[Boltzmann equation in r2SCAN+rVV10] Cs4In2BiSb3 (Cmcm), temperature: 300: direction-averaged lattice thermal conductivity κL at 300 K from dispersion-corrected r2SCAN = 0.28 W/m·K, r2SCAN BTE phonon thermal conductivity κph in the direction of poorest heat conduction at 300 K = 0.16 W/m·K, κL anisotropy (max/min) at 300 K from the r²SCAN phonon BTE = 2.64, r2SCAN Boltzmann-equation mean phonon linewidth relative to frequency at 300 K = 5.14 %, relative coherence contribution to the lattice thermal conductivity at 300 K (BTE, r2SCAN) = 28.98 %